r²SCAN run on AgCuAsO4 (I-4, tetragonal) finished: m_h (∥ ab) = 2.7 m₀, c-axis hole effective mass = 7.3 m₀
r²SCAN run on Sr3TiO5 (I4/mcm), (111) surface, ending in half a plane of Sr2Ti2 over SrO3 finished: shift of the outer Ti atoms toward the vacuum, relative to the slab midplane = 0.09 angstrom, shift of the outer Sr atoms toward the vacuum, relative to the slab midplane = -0.46 angstrom